DFT results

PBEsol run on Hf3Rh5 (space group Pbam, No. 55) finished: unit cell volume (16 atoms) = 253.5 Å³
r2SCAN run on Hf2TiN4 (space group Fd-3m) finished: unit cell volume = 698.9 Å³, number of atoms in the cell = 56, volume per atom = 12.48 Å³